Computed values

[r²SCAN] ZrRuTe (space group F-43m): maximum Pockels coefficient r_max = 1.09 pm/V, (n³r)_max = 68.1 pm/V, maximum electro-optic figure of merit n³r/ε (ε along the field) = 2.62 pm/V, refraction index = 3.963
[r²SCAN] Pd5Ga2Ge (space group Pbam): free-carrier plasma frequency = 4.29 eV, root-mean-square Fermi velocity = 5.27 ×10⁵ m/s, bulk resistivity × electron mean free path = 15.0 ×10⁻¹⁶ Ω m², smallest intraband plasma frequency = 3.69 eV, maximum plasma frequency = 4.85 eV, ρλ product along the best axis = 12.0 ×10⁻¹⁶ Ω m²
[r²SCAN] TiW2NiSi4 (space group Pm), +2.4% strain applied along the [010] axis: density of states within about 0.2 eV of the Fermi energy = 0.617 states/eV per atom
[r²SCAN] BaGaAlO4 (space group C2) (remark: signs depend on the cell's orientation): piezoelectric stress coefficient e14 = -0.25 C/m², piezoelectric stress coefficient e16 = -0.49 C/m², piezoelectric stress coefficient e21 = -0.42 C/m², piezoelectric stress coefficient e22 = -0.94 C/m², piezoelectric stress coefficient e23 = -0.13 C/m², piezoelectric stress coefficient e25 = -0.26 C/m²